Calculated properties

formula & space group & measured & theory & result \\
\hline
CuZnFe$_{4}$O$_{8}$ & R3m & Cu0.5Zn0.5Fe2O4 (alloy, Fd-3m): saturation moment per atom = 0.671 μB & r2SCAN+U & saturation magnetisation μ_0M_s 0.86 T \\
Ni$_{2}$PtIn & I-4m2 & - & r2SCAN meta-GGA & saturation magnetisation μ_0M_s 0.21 T \\
TiWFe$_{4}$ & F-43m & - & r2SCAN meta-GGA & saturation magnetisation μ_0M_s 1.34 T; spin polarization of the density of states at the Fermi level 49 % \\
MnGaRuO$_{6}$ & P4$_{2}$nm & - & r2SCAN+U & saturation magnetisation μ_0M_s 0.003 T; spin polarization of the density of states at the Fermi level -12 % \\
Sr$_{2}$PtInO$_{6}$ & P2$_{1}$/c & - & r2SCAN meta-GGA & saturation magnetisation μ_0M_s 0.087 T; spin polarization of the density of states at the Fermi level -84 % \\
Ca$_{5}$Al$_{2}$Sb & I4/mcm & - & r2SCAN meta-GGA & saturation magnetisation μ_0M_s 0.089 T; spin polarization of the density of states at the Fermi level 11 % \\
InVI4 & C2/m & - & r2SCAN+U+rVV10 & saturation magnetisation μ_0M_s 0.13 T; spin polarization of the density of states at the Fermi level -11 % \\
Cr$_{2}$Rh$_{6}$Ir & C2/m & - & r2SCAN meta-GGA & saturation magnetisation μ_0M_s 0.27 T; spin polarization of the density of states at the Fermi level 22 % \\
La4Ge3Si & Pmm2 & - & r2SCAN meta-GGA & saturation magnetisation μ_0M_s 0.001 T; spin polarization of the density of states at the Fermi level 0.0 % \\
BiNpN & P4/nmm & - & r2SCAN meta-GGA & saturation magnetisation μ_0M_s 0.60 T; spin polarization of the density of states at the Fermi level 74 % \\
SrBiMn2O6 & I4mm & - & r2SCAN+U & saturation magnetisation μ_0M_s 0.70 T; spin polarization of the density of states at the Fermi level 100 % \\
K$_{3}$Pu$_{2}$HfSe$_{6}$ & C2/m & - & r2SCAN+rVV10 & saturation magnetisation μ_0M_s 0.38 T; spin polarization of the density of states at the Fermi level 100 % \\
Hf$_{2}$Fe$_{2}$In & Cmmm & - & r2SCAN meta-GGA & saturation magnetisation μ_0M_s 0.44 T; spin polarization of the density of states at the Fermi level -2 % \\
Cu$_{3}$Li$_{4}$RbF$_{12}$ & Im$\bar{3}$ & - & r2SCAN meta-GGA & saturation magnetisation μ_0M_s 0.11 T; spin polarization of the density of states at the Fermi level 100 % \\
Fr$_{3}$KHg$_{2}$F$_{9}$ & P-3m1 & - & r2SCAN meta-GGA & saturation magnetisation μ_0M_s 0.038 T; spin polarization of the density of states at the Fermi level -100 % \\
Tl$_{2}$PaZr$_{2}$Se$_{6}$ & C2/m & - & r2SCAN+rVV10 & saturation magnetisation μ_0M_s 0.11 T; spin polarization of the density of states at the Fermi level 46 % \\
Gd$_{5}$Rh$_{3}$ & P6$_{3}$/mcm & - & r2SCAN meta-GGA & saturation magnetisation μ_0M_s 2.26 T; spin polarization of the density of states at the Fermi level 37 % \\
Cr$_{2}$GeVSe$_{6}$ & R3 & - & r2SCAN meta-GGA & saturation magnetisation μ_0M_s 0.43 T; spin polarization of the density of states at the Fermi level 44 % \\
Nb$_{2}$Ni$_{9}$Cu & P4/mmm & - & r2SCAN meta-GGA & saturation magnetisation μ_0M_s 0.035 T; spin polarization of the density of states at the Fermi level -58 % \\
NiIrPt$_{6}$ & I4/mmm & - & r2SCAN meta-GGA & saturation magnetisation μ_0M_s 0.22 T; spin polarization of the density of states at the Fermi level -33 % \\
Mn$_{3}$Pd$_{3}$Au$_{2}$ & Pmmm & - & r2SCAN meta-GGA & saturation magnetisation μ_0M_s 0.47 T; spin polarization of the density of states at the Fermi level 19 % \\
ScZrAu$_{2}$ & P4/mmm & - & r2SCAN meta-GGA & saturation magnetisation μ_0M_s 0.12 T; spin polarization of the density of states at the Fermi level 16 % \\
Fe$_{5}$CoSi$_{2}$ & P-4m2 & - & r2SCAN meta-GGA & saturation magnetisation μ_0M_s 1.62 T; spin polarization of the density of states at the Fermi level -27 % \\
Mn$_{4}$FeRh$_{5}$ & P4/mmm & - & r2SCAN meta-GGA & saturation magnetisation μ_0M_s 1.82 T; spin polarization of the density of states at the Fermi level 69 % \\